First-principles data

We ran LDA on CdZnTe2 (space group P-4m2) and found that its cell volume V is 122.6 Å³, its number of formula units Z is 1 and its volume per atom is 30.64 Å³.
We ran PBE on TiCo₃Al₂ (space group Pmma) and found that its cell volume V is 146.0 Å³ and its number of formula units Z is 2.
We ran r2SCAN+rVV10 on GaSb₂Te₂Cl₄ (space group P1̄) and found that its cell volume V (Z = 8) is 2205 Å³.
We ran r2SCAN on hcp Zn (space group P63/mmc) and found that its cell volume V (2 atoms) is 28.64 Å³.
When Cd₂Pb₃SnS₆ (space group P3m1) is calculated with PBEsol, the cell volume V (Z = 1) is 279.2 Å³.
When ZrMo₂N₄ (space group Cc) is calculated with r2SCAN, the cell volume V (Z = 4) is 319.2 Å³ and the volume per atom is 11.40 Å³.
We ran PBE on WAl₂ (space group Fm3̄m) and found that its cell volume V is 227.8 Å³ and its number of formula units Z is 4.
We ran r2SCAN on NaLi₂AlF₆ (space group I4₁/acd) and found that its cell volume V is 1715 Å³ and its number of atoms in the cell is 160.